First-principles data

| Crystal | Space group | Functional | K-site V_zz [×10²¹ V/m²] | EFG asymmetry parameter η at the K site | K quadrupolar coupling constant C_Q (absolute value) [MHz] | Highest-frequency K NQR line [MHz] |
|---|---|---|---|---|---|---|
| KLa5Te8 | I-4, #82 | r2SCAN+rVV10 | 0.78 | 0.00 | 1.13 | 0.566 |